We ran HSE06 hybrid DFT on Rb$_{3}$SrHg$_{2}$F$_{9}$ (P$\bar{3}$m1, no. 164) and found that its computed bandgap is 3.94 eV. We ran HSE06 hybrid DFT on the (101) surface of CuZn$_{2}$AlS$_{4}$ (I$\bar{4}$2m, no. 121) (a half-occupied layer of Cu termination above S, from the bulk band edges) and found that its VBM depth below vacuum is 6.34 eV. When TaW$_{2}$B$_{6}$ (R$\bar{3}$m, no. 166) (uniaxially strained by -1.5% along [11$\bar{2}$0], zero transverse strain) is calculated with PET-OMAD-S (machine-learned potential) (remark: without LO-TO splitting), the top zone-centre optical mode is 911 cm-1. When Sc$_{8}$Ag$_{2}$Zn (C2/m, no. 12) is calculated with r2SCAN meta-GGA, the electron occupation of the 3d subshell per scandium atom is 1.9, the occupied Sc 3d band center relative to the Fermi level is -1.06 eV, the electron occupation of the 4d subshell per silver atom is 9.7, the occupied Ag 4d band center relative to the Fermi level is -5.49 eV, the electron occupation of the 3d subshell per zinc atom is 9.9 and the occupied Zn 3d band center relative to the Fermi level is -7.14 eV. We ran r2SCAN meta-GGA on AgIn(SeO4)2 (R-3) and found that its modulus of elasticity in shear is 21.1 GPa, its Young modulus is 54.4 GPa, its Poisson's ratio is 0.29, its crystal density is 5.29 g/cm3, its bulk modulus under hydrostatic loading is 40.0 GPa and its A$_{U}$ is 0.56. We ran r2SCAN meta-GGA on CeSc$_{2}$WO$_{8}$ (Cmmm, no. 65) and found that its cell volume per atom is 12.6 A^3/atom. When SbSe (C2/m, no. 12) is calculated with r²SCAN+rVV10, the formation energy from the elements is -0.15 eV/atom. We ran PET-OMat-S (machine-learned potential) on AgSbSe (Pnma, no. 62) (remark: without LO-TO splitting) and found that its top zone-centre optical mode is 214 cm-1.